{"compound": "GeO2(101) (P42/mnm) on a Ga2Te5(121) (I4/m) substrate", "method": "r2SCAN+rVV10", "work of interfacial separation [J/m2]": 0.66, "d_min (film–substrate) [Å]": 1.91, "interface dipole (ID) [eV]": 0.59}
{"compound": "BaReO4 (barium rhenium oxide)", "space_group": "I41/a, no. 88", "method": "DFT-r2SCAN", "VB1–VB2 splitting in the spin channel of the VBM [eV]": 0.00}
{"compound": "marcasite-type NiSe2", "system": "(100) slab, terminated by half a layer of Ni, with Se beneath", "method": "DFT-r2SCAN", "work function [eV]": 5.0}
{"compound": "Mg2FeSbO6", "space_group": "R3, no. 146", "method": "r2SCAN+U and HSE06", "electronic contribution to the dielectric constant": 3.97, "lattice contribution to the static dielectric constant": 8.96, "refraction index": 1.99, "double refraction": 0.008, "optical reflectivity at photon energies below Eg": 0.110, "electronic polarisability [Å³ per formula unit]": 12.5}